r2SCAN+rVV10 with HSE06 band edges run on hexagonal Ni3N(0001) on a tetragonal La2O2Te(103) substrate (remark: this method failed a lab check: a barrier's change between two metals on one substrate) finished: Schottky barrier Φn = 1.31 eV, Schottky barrier Φp = 1.31 eV
DFT-PBEsol run on ordered Cd0.4Hg0.6S0.6Se0.4 (Imm2), -1.2% biaxial strain in the (001) plane finished: lowest zone-centre optic mode frequency (negative when imaginary) = 20.92 cm-1
DFT-r2SCAN run on HfTi2O (Cmmm), (001) surface finished: work function Φ = 3.65 eV
r2SCAN + SOC run on Ga2O7Si2 (P21/c), hole carriers (remark: The holes are so heavy that they may hop rather than move in bands, which the calculation assumes) finished: thermopower S with 1e+18 carriers/cm³ at 900 K = 881 μV K⁻¹, thermopower S with 1e+19 carriers/cm³ at 900 K = 683 μV K⁻¹, thermopower S with 1e+20 carriers/cm³ at 900 K = 484 μV K⁻¹, thermopower S with 1e+21 carriers/cm³ at 900 K = 285 μV K⁻¹
DFT-r2SCAN run on GaO4P (R-3) finished: CBM effective mass = 0.66 m_e
DFT (LDA) run on ZrTiSn (P-62m), (10-10) surface, 12.9 Å film (remark: doubtful: it includes the strain energy of another functional's geometry) finished: γ_surf = 2.24 J/m²
r2SCAN+rVV10 with HSE06 band edges run on hexagonal WC(11-20) on a rhombohedral NiTiO3(0001) substrate (remark: this method failed a lab check: a barrier's change between two metals on one substrate) finished: Schottky barrier Φn = 0.88 eV, Schottky barrier Φp = 3.29 eV
DFT-r2SCAN run on Cu3GaIn2Se6 (C2) finished: 3d-projected electron count per Cu site in the occupied bands = 9.8, occupied Cu 3d band center relative to the valence band maximum = -1.80 eV, 5s-projected electron count per In site in the occupied bands = 1.1, occupied In 5s band center relative to the valence band maximum = -6.65 eV, 5p-projected electron count per In site in the occupied bands = 1.5, 4s-projected electron count per Ga site in the occupied bands = 1.1
DFT-r2SCAN run on Au3InSr2 (Fmmm) finished: intensity reflection coefficient at 450 nm = 55 %, intensity reflection coefficient at 550 nm = 55 %, intensity reflection coefficient at 633 nm = 55 %, intensity reflection coefficient at 650 nm = 56 %
r2SCAN+rVV10 with HSE06 band edges run on cubic LiBr(100)/orthorhombic GeS(001) heterointerface finished: valence band lineup (LiBr measured from GeS) = -2.01 eV, conduction band lineup (LiBr measured from GeS) = 2.43 eV
r2SCAN+rVV10 run on Br6CaNaPu (P-31c) finished: spacing between the uppermost valence band and the next one of like spin = 0.00 eV, energy separation between the spin-up and spin-down valence-band maxima = 1.60 eV
DFT (LDA) run on C2CsCu (P4/mmm) finished: heat of formation = 0.44 eV atom⁻¹